Simulation summary

Formula; Space group; System; Functional; Remark; Result
BiAl2As; I-42d; -; HSE06 + SOC; -; "undoped electrical conductivity over relaxation time along the a axis at 600 K 7.7e-05 ×10¹⁸ per Ω m s; undoped electrical conductivity over relaxation time along the a axis at 900 K 0.0061 ×10¹⁸ per Ω m s; undoped conductivity σ along lattice vector c divided by scattering time τ at 600 K 7e-05 ×10¹⁸ per Ω m s; undoped conductivity σ along lattice vector c divided by scattering time τ at 900 K 0.0050 ×10¹⁸ per Ω m s"
ZnxMg1−xS (x = 0.5)–Zn0.875Cd0.125S0.625Te0.375 heterointerface on Zn0.5Mg0.5S(110); -; -; HSE06 + SOC; -; "conduction band discontinuity ΔE_c (positive if higher in the second layer) -0.174 eV; valence band discontinuity ΔE_v (positive if higher in the first layer) -1.673 eV; calculated E_g(first layer) 3.880 eV; calculated E_g(second layer) 2.033 eV"
La3Ni8Zn; R3m; -; DFT (r2SCAN); -; "La 5d partial density of states at the Fermi level per eV per La atom 0.29; La 4f partial density of states at the Fermi level per eV per La atom 0.041; Ni 3d partial density of states at the Fermi level per eV per Ni atom 0.48; Zn 3d partial density of states at the Fermi level per eV per Zn atom 0.003"
CaNiF6; R-3; +3.6% biaxial strain in the (11-20) plane, other dimensions held; DFT (r2SCAN); -; "median optical transition energy E_med 5.185 eV; strain energy E_s 5.372 meV/atom; mean in-plane stress σ_∥ (positive = tensile) 2.474 GPa"
Sc5LaN6; P-3m1; -; PET-MAD-S 1.6 (machine-learned potential); -; "G_VRH 140.8 GPa; Hill Young's modulus E_H 332.2 GPa; elastic tensor component C11 351.7 GPa; elastic tensor component C12 76.02 GPa; elastic tensor component C13 78.56 GPa; elastic tensor component C33 389.4 GPa"
Sr2ErMoO6; P21/c; -; DFT (r2SCAN); "4f moments left out; the magnetic order is undecided"; "largest atom-resolved magnetic moment 0.52 μB; μ_0M_s 0.09 T; energy by which FM order is favored over the best competing order 2 meV per magnetic atom"
GaH2P3O10·2H2O; P2/c; -; r2SCAN+rVV10; -; "per-atom electron population of the occupied P(3p) states 1.1; DOS-weighted average of E − E_VBM over occupied P 3p states -5.43 eV; per-atom electron population of the occupied O(2p) states 5.0; DOS-weighted average of E − E_VBM over occupied O 2p states -2.84 eV"
CrDyO3; Pnma; -; r2SCAN+U; -; "average second-order on-site IFC of Dy atoms 233 N/m; average second-order on-site IFC of Cr atoms 380 N/m; average second-order on-site IFC of O atoms 212 N/m"
FrLuHgS3; Cmcm; -; hybrid DFT (HSE06); -; calculated band-gap energy 2.91 eV
CoNbO4; C2/m; -; r2SCAN+U; -; elastic modulus c46 -8.0 GPa
GaZnLa3Se7; P63; Mg_Ga; r2SCAN+rVV10 with HSE06 band edges; further charges may be stable; zero-phonon line (ZPL) for electron capture at q = 0 2.26 eV
Pt2Ni4Ge; P1; -; hybrid DFT (HSE06); -; calculated band-gap energy 0.00 eV